Computed values

formula & space group & system & method & remark & result & lab value \\
\hline
orthorhombic Rh5GeB2 & Immm & - & r²SCAN & - & electrons per atom (filled shells, Rh 4d) 8.2; band centre from the Fermi level (filled shells, Rh 4d) -2.97 eV; electrons per atom (filled shells, Ge 4s) 1.5; band centre from the Fermi level (filled shells, Ge 4s) -9.14 eV; electrons per atom (filled shells, Ge 4p) 2.6; band centre from the Fermi level (filled shells, Ge 4p) -4.07 eV & - \\
anhydrite (CaSO4) & - & - & r²SCAN & - & distance to the next valence band 0.00 eV & - \\
antiperovskite Sr3SnO & Pm-3m & holes & r²SCAN with spin–orbit coupling & The undoped crystal's own electrons and holes change the coefficient by 10 μV/K or more up to 10¹⁹ per cm³ at 300 K, up to 10¹⁹ at 600 K and up to 10²⁰ at 900 K, and the second set's often at heavier doping and lower temperature too. Those values hang on the gap, and on giving electrons and holes the same relaxation time. r2SCAN usually makes a gap too narrow. HSE06 gives these bands no gap & highest power factor over relaxation time (with a coefficient of at least 100 microvolt per K, 300 K) 2.6 ×10¹⁰ W/(m K² s); highest power factor over relaxation time (with a coefficient of at least 100 microvolt per K, 600 K) 9.0 ×10¹⁰ W/(m K² s); highest power factor over relaxation time (with a coefficient of at least 100 microvolt per K, 900 K) 20 ×10¹⁰ W/(m K² s) & - \\
Li6Gd(BO3)3 & P21/c & - & r²SCAN & - & isochoric specific heat at 298 K 0.825 J/(g K) & - \\
tetragonal TiOF & P4/mmm & - & r²SCAN & - & density 4.29 g/cm³; energy above competing phases 0 meV/atom; cohesive energy 6.18 eV/atom; states at Fermi level 0.38 per eV per atom & TiOF (rutile, P42/mnm): density = 4.22 g/cm³ (X-ray density, X-ray cell) \\
orthorhombic Ir2MoTi3 & Cmmm & - & r²SCAN & - & volume 15.0 Å³/atom & - \\
kesterite ZnCu2GeS4 & - & calculated at 300 K & r²SCAN & - & frequency below which heat is carried (50%) 41 cm-1; frequency below which heat is carried (90%) 70 cm-1 & - \\
tetragonal InZn2Y5 & I4/mcm & - & r²SCAN & - & plasma frequency 1.88 eV; rms Fermi velocity 1.98 ×10⁵ m/s; resistivity times mean free path 30.0 ×10⁻¹⁶ Ω m²; lowest plasma frequency 1.75 eV; highest plasma frequency 2.12 eV; resistivity times mean free path along best axis 23.2 ×10⁻¹⁶ Ω m² & - \\